DFT results

- glassy Se0.65Ge0.21S0.08P0.06: r²SCAN with HSE06's shift (remark: a learned potential made the glass; this method failed a lab check: Tauc gap, between like materials) calculated Tauc gap 1.786 eV